Simulation summary

BaAuSi3 (I4mm) was studied in DFT (r2SCAN), where its ρλ along the c-axis equals 65.67 10⁻¹⁶ Ω m².
ZnAu2InBa (#119) was studied in DFT (r2SCAN), where its ρλ along the c-axis equals 24.38 10⁻¹⁶ Ω m².